Computed values

We ran r2SCAN meta-GGA on strontium metaborate [P2₁/c] (at T = 300 K) and found that its a-axis lattice thermal conductivity of a single 100 nm grain is 3.8 W/mK, its lattice thermal conductivity along the b axis within a single 100 nm grain is 5.6 W/mK and its κ_L along c in a single 100 nm grain is 7.4 W/mK.

We ran r²SCAN+rVV10 on C₁₀H₈I₂N₂O₂Pb [C2/c] and found that its volume per atom is 13.6 Å3/atom.

When Fm-3m MgO(100) on Cmc21 BaZnF4(010) is calculated with r²SCAN+rVV10, the interfacial work of separation is 0.40 J/m^2, the shortest distance across the interface is 2.13 angstrom and the dipole potential step across the interface is 0.44 eV.

When B2 Pd2 Pt5 [P1̄] is calculated with r2SCAN meta-GGA, the shortest Pt–B bond length is 2.01 angstrom and the shortest Pd–B bond length is 2.13 angstrom.

We ran r²SCAN+rVV10 on Rb3La2DySe6 [C2/m] and found that its energy separation between the two highest valence bands is 0.00 eV.

We ran r²SCAN+rVV10 on Cl6 Er1 Li1 Rb2 [Fm3̄m] and found that its highest-frequency Cl NQR line is 3.69 MHz.

When F6 In1 Li2 V1 [P1] is calculated with r²SCAN+U, the volume per atom is 14.0 Å3/atom.

When Ca4MgTe2S3 [Imm2] is calculated with MS-PBEl, the volume per atom is 26.6 Å3/atom.

When Pb2Sn2SeTe3 [R3m] is calculated with PBEsol0, the volume per atom is 30.9 Å3/atom.

When Ag1 Ga2 La1 [R3̄m] is calculated with PET-OMAD-S (machine-learned potential), the bulk modulus B_0 is 66 GPa.

We ran DFT-LDA on Zn2Pb2SSe2Te [Amm2] (remark: doubtful) and found that its directionally averaged hole effective mass (harmonic mean) is 0.466 m0.

We ran r2SCAN meta-GGA on Ag1 Cr4 Se8 Zn1 [F4̄3m] (remark: metallic, and in good metals electrons carry most of the heat) and found that its B/G ratio is 3.45, its compressional wave velocity is 4.28 km s⁻¹, its shear sound velocity is 1.96 km s⁻¹, its Debye-averaged speed of sound is 2.21 km s⁻¹, its Debye temperature (Θ_D) is 237 K and its lower limit of lattice thermal conductivity is 0.59 W/mK.

When Ba8Pd3Pt [R-3m] is calculated with r²SCAN+rVV10, the modulus of rigidity is 6.5 GPa, the Young's modulus is 16.9 GPa, the Poisson's ratio is 0.30, the density is 5.01 g/cm3, the bulk modulus under hydrostatic loading is 13.2 GPa and the elastic anisotropy (universal index) is 1.2.

When Mg1 O3 Pt1 [P6₃22] is calculated with MACE-MPA-0 (machine-learned potential), the frequency of the lowest Γ-point optical mode (negative values denote imaginary frequencies) is 150.7 cm^-1.

When barite-type lead sulfate (using r2SCAN+D4 cell and atomic positions) is calculated with r2SCAN meta-GGA, the high-frequency dielectric constant ε_∞ is 3.55.

When Te substituting for Ta in Ta2O5 [Cmmm] (12.5% Te) is calculated with r2SCAN meta-GGA, the a is 3.862 angstrom, the b is 13.06 angstrom, the unit-cell parameter c is 3.861 angstrom, the mean dopant–neighbour distance over the 6 closest atoms is 2.026 angstrom and the relative variation of the volume per atom is 0.868 %.

When Ce2 Rb2 Se6 V1 [C2/m] is calculated with r²SCAN+rVV10, the heat of formation is -1.62 eV per atom.

We ran r2SCAN meta-GGA on O2 Pt1 Rb2 [I4/mmm] and found that its Néel temperature is 2.4 K, its T_MFA is 9.2 K, its θ_CW is -22 K, its bandwidth of the spin-wave dispersion is 2.8 meV and its maximum spin wave speed c_max is 1.2 km s⁻¹.

When L12 trinickel aluminide is calculated with vdW-DF3-opt2, the heat of formation is -0.44 eV per atom. Experiment gives Ni3Al (Pm-3m) a formation enthalpy of -37.6 kcal/mol (Cu3Au type).

When F19 O5 V6 [P1] is calculated with r²SCAN+U+rVV10, the density is 3.48 g/cm3.

We ran HSE06 hybrid DFT on Fe1 Ga1 Ir2 Pd1 Ti2 Zn1 [I2₁2₁2₁] and found that its net magnetization is 0.23 Bohr magnetons per atom.

When AgCu2SiF8 [P-1] is calculated with r2SCAN meta-GGA, the bulk modulus B_0 is 46 GPa.

When CaAu4In [Cmmm] is calculated with r2SCAN meta-GGA, the volume per atom is 19.9 Å3/atom.

We ran r²SCAN+rVV10 on Br7 Cs2 Rb1 Tl2 [I4/mmm] and found that its real part of the relative permittivity at 633 nm is 3.5 and its optical dielectric constant (imaginary part, 633 nm) is 0.60.

We ran r2SCAN meta-GGA on SrSnTeO6 [P-31c] and found that its m_e* (DOS) is 0.45 m0, its effective DOS N_c (T = 300 K) is 7.4e+18 cm^-3, its energy of the next conduction band above the lowest one is 0.74 eV, its m_h* is 6.1 m0, its density-of-states mass m_d* for holes is 9.5 m0 and its VB effective density of states at 300 K is 7.3e+20 cm^-3.

When La2NbO5 [C2/m] is calculated with r2SCAN meta-GGA, the computed band-gap energy is 1.24 eV.

We ran HSE06 + spin-orbit coupling on the In₀.₆₈₇₅Ga₀.₃₁₂₅As₀.₅P₀.₅/In₀.₉₃₇₅Ga₀.₀₆₂₅As₀.₂₅P₀.₇₅ interface on a (001) InP substrate and found that its E_c(In₀.₉₃₇₅Ga₀.₀₆₂₅As₀.₂₅P₀.₇₅) - E_c(In₀.₆₈₇₅Ga₀.₃₁₂₅As₀.₅P₀.₅) is 0.051 eV, its E_v(In₀.₆₈₇₅Ga₀.₃₁₂₅As₀.₅P₀.₅) - E_v(In₀.₉₃₇₅Ga₀.₀₆₂₅As₀.₂₅P₀.₇₅) is 0.116 eV, its computed energy gap of In₀.₆₈₇₅Ga₀.₃₁₂₅As₀.₅P₀.₅ is 0.945 eV and its computed energy gap of In₀.₉₃₇₅Ga₀.₀₆₂₅As₀.₂₅P₀.₇₅ is 1.113 eV.

We ran r2SCAN meta-GGA on La12Ni6Te [Im-3] (remark: the magnetic order is undecided) and found that its net magnetization is 0.00 Bohr magnetons per atom.

When Hf2 N1 Ti1 [P6₃/mmc] is calculated with OFR2, the electronic density of states near the Fermi level (within about 0.2 eV) is 0.840 states/eV per atom.

When Sb2 Sc1 Zn1 [Cm] is calculated with r2SCAN meta-GGA, the reflectivity at 450 nm is 53 %, the reflectivity at 550 nm is 57 %, the reflectivity at 633 nm is 58 % and the reflectivity at 650 nm is 58 %.

We ran r2SCAN meta-GGA on Au6 Ca1 Ga1 [P4/mmm] and found that its computed band-gap energy is 0.00 eV.

We ran r2SCAN meta-GGA on Au2 In1 Mg1 [P2/m] and found that its 400–700 nm absorption cross section per volume of a sphere in water in the small-particle limit is 8.1 μm²/μm³ and its 700–1350 nm absorption cross section per volume of a sphere in water in the small-particle limit is 2.1 μm²/μm³.